Simulation summary

Q: What does r2SCAN + SOC give for C11H12N4O3S [P-1]?
A: The spin-orbit-induced spin splitting in the valence band is 0.00 meV, the linear-in-k valence-band spin-splitting parameter is 0.00 eV Å, the SOC-induced conduction-band spin splitting is 0.00 meV and the spin-splitting strength α in the conduction band is 0.00 eV Å.

Task: estimate the r2SCAN + SOC result for Cl4H4NTl [I4_1/a, tetragonal].
Answer: spin-orbit-induced spin splitting in the valence band 0.00 meV, linear-in-k valence-band spin-splitting parameter 0.00 eV Å, SOC-induced conduction-band spin splitting 0.00 meV and spin-splitting strength α in the conduction band 0.00 eV Å